Simulation summary

formula	space group	system	method	hole conductivity effective mass (HSE06 bands) [mₑ]
Al5As3Se3	Cm	carriers: holes	a thermal average over PBEsol's bands (fitted to HSE06's, with spin-orbit coupling)	0.946